First-principles data

formula & symmetry & system & method & result \\
\hline
tetragonal Cl1 O4 Rb2 & P42/mnm & - & r2SCAN+rVV10 & NN O–O separation 1.27 Å; minimum rubidium–oxygen bond distance d_min 2.90 Å; minimum rubidium–chlorine bond distance d_min 3.34 Å \\
Mg2TeSe & R3m & interstitial H & the study of a defect (r2SCAN+rVV10, against HSE06's band edges) & defect formation enthalpy at mid-gap E_F under the growth conditions most favourable to the defect 1.71 eV \\
Li3NbO4 & P2/c & Nb on Li's site, site 2e at 0 0.09 0.25 & HSE06 hybrid DFT & ε(+4/+3) − E_v 3.22 eV; ε(+3/+2) − E_v 3.24 eV; E_c − ε(+3/+2) 2.24 eV; ε(+2/+1) − E_v 3.73 eV; E_c − ε(+2/+1) 1.74 eV \\
cubic Zr6In2N (zirconium indium nitride) & Fm-3m & - & r2SCAN meta-GGA & formation energy -0.64 eV per atom \\
(001) L10 CoNi surface & - & Ni termination above Co & r2SCAN meta-GGA & vacuum work function 4.57 eV \\
monoclinic Cu-Ag compound CuAg8 & C2/m & - & r2SCAN meta-GGA & R(450 nm) 76 %; R(550 nm) 91 %; R(633 nm) 96 %; R(650 nm) 97 % \\
orthorhombic Ag-Au-Bi compound Ag4AuBi & Pmma & - & r2SCAN meta-GGA & Ag 4d PDOS at E_F (states/eV/Ag atom) 0.038; Au 5d PDOS at E_F (states/eV/Au atom) 0.060; Bi 6s PDOS at E_F (states/eV/Bi atom) 0.026; Bi 6p PDOS at E_F (states/eV/Bi atom) 0.55 \\
tetragonal As1 Ga1 Ge1 & P41212 & - & r2SCANh & cell volume per atom 23.5 A^3/atom \\